Computed values

- NiZr2Te4 (Cm): r2SCAN+rVV10 calculated band gap 0.00 eV
- CsMgTiI6 (C2): HSE06 hybrid DFT calculated band gap 2.40 eV
- ScInN2 (Pmn21): r2SCAN meta-GGA calculated band gap 1.87 eV
- MgZr2Pt9 (P4/mmm), in the MgTi2Pt9 lattice: HISS calculated band gap 0.00 eV
- Ti13Te24 (P-1): HSE06 hybrid DFT calculated band gap 0.00 eV
- Cs2NaAsBr2Cl4 (I4/mmm): HSE06 hybrid DFT calculated band gap 3.60 eV
- Y2CrC2 (C2/m): r2SCAN meta-GGA calculated band gap 0.00 eV
- FeB-type TiSi (Pnma): r2SCAN meta-GGA calculated band gap 0.00 eV; vs expt.: band gap = 0 eV (metallic, no gap)
- SiSe (Cmc21): DD-RSH-CAM with spin-orbit coupling calculated band gap 1.14 eV
- SrPt2O6 (P-31m): DFT-LDA calculated band gap 0.00 eV
- Mg3CdZn2As4 (P4_2mc): G0W0 with spin-orbit coupling calculated band gap 1.03 eV
- kalsilite KAlSiO4 (P31c): HSE06 hybrid DFT calculated band gap 6.34 eV
- InRhO3 (Pnma): DD-r2SCANH with spin-orbit coupling calculated band gap 2.02 eV
- HfMnRhFe (P-42m): DFT (PBEsol) calculated band gap 0.00 eV
- Li2PdSe2 (Cmc2_1): HSE06 hybrid DFT calculated band gap 1.35 eV
- C14H12N2O (P-1): r2SCAN+rVV10 calculated band gap 3.06 eV